According to HSE, Hf2GeSb3 (P-4m2) has a calculated band gap Eg of 0.00 eV.
According to r²SCAN, Pb2Zn3(PO4)2(TeO3)2 (P2_1/c) has a calculated band gap Eg of 3.40 eV.